La2Ag2In (P4/mbm)
functional: r2SCAN
volume: 27.3 Å³ per atom

Ga5Ba3CsSe10Cl2 (P1)
functional: the study of doping limits (r2SCAN+rVV10, against HSE06's band edges)
n-type doping limit below the conduction-band bottom: 1.22 eV
p-type doping limit above the valence-band top: 0.88 eV

V3NiS6 (P-1)
functional: r2SCAN
states at the Fermi level per eV per atom of its element (Ni 3d): 0.32
states at the Fermi level per eV per atom of its element (V 3d): 0.97
states at the Fermi level per eV per atom of its element (S 3p): 0.14

RhBiS (P2_13), H in an interstitial position
functional: DD-RSH-CAM
transition level above valence band (+1/0): 0.76 eV
transition level below conduction band (+1/0): 0.00 eV